r2SCAN+U shifted to the HSE06 gap run on EuNiAtO6 in P312 finished: refractive index at long wavelengths = 2.34, electronic permittivity = 5.47, refractive index at 589 nm = 3.81, birefringence at long wavelengths = 0.213, birefringence at 589 nm = 1.274, onset of direct absorption at 1 per μm = 2.06 eV
r2SCAN+rVV10 shifted to the HSE06 gap run on C6H14ClGdN10O7 in P-1 finished: refractive index at long wavelengths = 1.66, electronic permittivity = 2.75, refractive index at 589 nm = 1.68, birefringence at long wavelengths = 0.155, birefringence at 589 nm = 0.163, Abbe number = 47
r2SCAN+rVV10 shifted to the HSE06 gap run on C3H4N2OS in P21/c finished: refractive index at long wavelengths = 1.82, electronic permittivity = 3.33, refractive index at 589 nm = 1.87, birefringence at long wavelengths = 0.414, birefringence at 589 nm = 0.455, Abbe number = 27
r2SCAN+rVV10 shifted to the HSE06 gap run on CsNaAgAs in P21/m finished: refractive index at long wavelengths = 2.67, electronic permittivity = 7.15, refractive index at 589 nm = 3.20, birefringence at long wavelengths = 0.534, birefringence at 589 nm = 0.635, onset of direct absorption at 1 per μm = 1.69 eV
r2SCAN shifted to the HSE06 gap run on BiAuOTe in P4/nmm finished: refractive index at long wavelengths = 4.18, electronic permittivity = 17.5, refractive index at 589 nm = 3.88, birefringence at long wavelengths = 0.110, birefringence at 589 nm = 1.061, onset of direct absorption at 1 per μm = 0.91 eV
r2SCAN+rVV10 shifted to the HSE06 gap run on GeAsSe in C2/m finished: refractive index at long wavelengths = 3.21, electronic permittivity = 10.3, refractive index at 589 nm = 3.46, birefringence at long wavelengths = 0.330, birefringence at 589 nm = 0.619, onset of direct absorption at 1 per μm = 1.22 eV
r2SCAN+rVV10 shifted to the HSE06 gap run on C18H14Cl4CuN4O10 in P-1 finished: refractive index at long wavelengths = 1.91, electronic permittivity = 3.66, refractive index at 589 nm = 2.11, birefringence at long wavelengths = 0.628, birefringence at 589 nm = 0.813, onset of direct absorption at 1 per μm = 2.20 eV
r2SCAN+rVV10 shifted to the HSE06 gap run on ordered Ba3BiAs0.5P0.5 in P21/c finished: refractive index at long wavelengths = 2.87, electronic permittivity = 8.21, refractive index at 589 nm = 3.98, birefringence at long wavelengths = 0.103, birefringence at 589 nm = 0.353, onset of direct absorption at 1 per μm = 1.37 eV
r2SCAN shifted to the HSE06 gap run on CaMg2CrN4 in Pmn21 finished: refractive index at long wavelengths = 2.41, electronic permittivity = 5.80, refractive index at 589 nm = 2.60, birefringence at long wavelengths = 0.026, birefringence at 589 nm = 0.036, Abbe number = 7.8
r2SCAN shifted to the HSE06 gap run on Na2CaPbF6 in R3 finished: refractive index at long wavelengths = 1.53, electronic permittivity = 2.35, refractive index at 589 nm = 1.55, birefringence at long wavelengths = 0.004, birefringence at 589 nm = 0.004, Abbe number = 45
r2SCAN shifted to the HSE06 gap run on ordered Zr0.5Ti0.5CoSb in Pm finished: refractive index at long wavelengths = 4.14, electronic permittivity = 17.1, refractive index at 589 nm = 6.23, birefringence at long wavelengths = 0.010, birefringence at 589 nm = 0.117, onset of direct absorption at 1 per μm = 2.01 eV
r2SCAN shifted to the HSE06 gap run on KBiF6 in P42/mcm finished: refractive index at long wavelengths = 1.47, electronic permittivity = 2.16, refractive index at 589 nm = 1.49, birefringence at long wavelengths = 0.006, birefringence at 589 nm = 0.006, Abbe number = 46
r2SCAN shifted to the HSE06 gap run on Sr3N2 in C2/m finished: refractive index at long wavelengths = 2.43, electronic permittivity = 5.89, refractive index at 589 nm = 2.76, birefringence at long wavelengths = 0.105, birefringence at 589 nm = 0.164, onset of direct absorption at 1 per μm = 2.30 eV
r2SCAN shifted to the HSE06 gap run on YbAcS3 in Cmcm finished: refractive index at long wavelengths = 2.71, electronic permittivity = 7.36, refractive index at 589 nm = 3.21, birefringence at long wavelengths = 0.064, birefringence at 589 nm = 1.032, onset of direct absorption at 1 per μm = 1.84 eV
r2SCAN+rVV10 shifted to the HSE06 gap run on C15H14BrCuN3O2 in P-1 finished: refractive index at long wavelengths = 1.71, electronic permittivity = 2.94, refractive index at 589 nm = 1.75, birefringence at long wavelengths = 0.241, birefringence at 589 nm = 0.266, Abbe number = 29
r2SCAN shifted to the HSE06 gap run on MnCr2HfS6 in R3 finished: refractive index at long wavelengths = 3.15, electronic permittivity = 9.93, refractive index at 589 nm = 4.44, birefringence at long wavelengths = 0.116, birefringence at 589 nm = 1.018, onset of direct absorption at 1 per μm = 1.91 eV